Calculated properties

Formula & Symmetry & Theory & Reflectance (450 nm) [%] & Reflectance (550 nm) [%] & Reflectance (633 nm) [%] & Reflectance (650 nm) [%] \\
\hline
orthorhombic CrFeIr2 & #47 & r2SCAN & 63 & 64 & 66 & 66 \\
rhombohedral Y8Ge3PTe4 & #166 & r2SCAN+rVV10 & 33 & 35 & 38 & 38 \\
rhombohedral La2Pd6Ga & #166 & r2SCAN & 51 & 52 & 48 & 47 \\
orthorhombic Zr3IrS & #63 & r2SCAN & 45 & 54 & 58 & 58 \\
trigonal ZrNiPdAl & #164 & r2SCAN & 47 & 45 & 40 & 40 \\
Sc5Mg2Pd2Pt & P4/mbm & r2SCAN & 52 & 57 & 58 & 57 \\
hexagonal Pd2SnSb & #187 & r2SCAN & 56 & 68 & 67 & 66 \\
tetragonal Ti4VRh3 & #139 & r2SCAN & 52 & 67 & 69 & 69 \\
monoclinic Sr2PtAu2 & #12 & r2SCAN & 42 & 41 & 39 & 39 \\
monoclinic Au3Sn2Bi2 & #12 & r2SCAN+rVV10 & 70 & 69 & 68 & 68 \\
cubic Cu3ZrTe4 & #215 & r2SCAN+rVV10 & 39 & 34 & 26 & 24 \\
orthorhombic La2Pt4In3 & #64 & r2SCAN & 46 & 48 & 53 & 54 \\
orthorhombic SrBi3 & #71 & r2SCAN+rVV10 & 61 & 67 & 67 & 68 \\
hexagonal SrPd3AgAu & #187 & r2SCAN & 54 & 58 & 57 & 57 \\
cubic CaLaCuGe & #216 & r2SCAN & 61 & 52 & 43 & 44 \\
Ca3MgAg & P21/m & r2SCAN & 68 & 75 & 78 & 78 \\
Ba2PdBi5 & I4mm & r2SCAN+rVV10 & 50 & 60 & 61 & 61 \\
monoclinic Sr3Ga2 & #15 & r2SCAN & 46 & 53 & 56 & 57 \\
GdMgPd & P-62m & r2SCAN & 44 & 60 & 64 & 64 \\
ScInSn2 & P4/mmm & r2SCAN & 64 & 68 & 70 & 71 \\
Ba2SnBi4 & I4/mmm & r2SCAN+rVV10 & 58 & 72 & 74 & 74 \\
orthorhombic MgZn10Ga2 & #69 & r2SCAN & 84 & 84 & 85 & 85 \\
Sc3IrCu & Cmcm & r2SCAN & 34 & 43 & 50 & 51 \\
monoclinic La6BiSe3S2 & #12 & r2SCAN+rVV10 & 22 & 23 & 17 & 17 \\
Hf2MnSi2 & P4/mbm & r2SCAN & 45 & 46 & 51 & 51 \\
rhombohedral Ba2AgGa & #160 & r2SCAN+rVV10 & 46 & 59 & 62 & 62 \\
hexagonal LaCu3Ga2 & #194 & r2SCAN & 45 & 58 & 57 & 57 \\
Ta4Nb3Ru & P4/mmm & r2SCAN & 51 & 60 & 62 & 64 \\
triclinic Zn3Ga3Al2 & #2 & r2SCAN & 87 & 85 & 84 & 84 \\
cubic Ca3Cu6Ga2 & #229 & r2SCAN & 48 & 58 & 61 & 62 \\
Ag2AuGa8 & C2/m & r2SCAN & 75 & 78 & 77 & 77 \\
rhombohedral ScHfNb2C4 & #160 & r2SCAN & 38 & 44 & 45 & 46 \\